Compound	Space group	Functional	Result
CuAg8	No. 139	r²SCAN	proportion of the positive part of the thermal expansion coefficient α at 300 K cancelled by phonons with Grüneisen parameter γ < 0, from the r2SCAN functional 0.00 %; r2SCAN full-QHA average linear CTE at 300 K 23.7 ppm/°C; Young's modulus × (r2SCAN average linear CTE at 300 K)² 33.4 J/(m³ K²)
Cd3BeSe4	I-42m	r²SCAN	proportion of the positive part of the thermal expansion coefficient α at 300 K cancelled by phonons with Grüneisen parameter γ < 0, from the r2SCAN functional 22 %; r2SCAN full-QHA average linear CTE at 300 K 6.9 ppm/°C; abs(mean α_L − 17 × 10⁻⁶/K) at 300 K (r²SCAN) 10.3 ppm/°C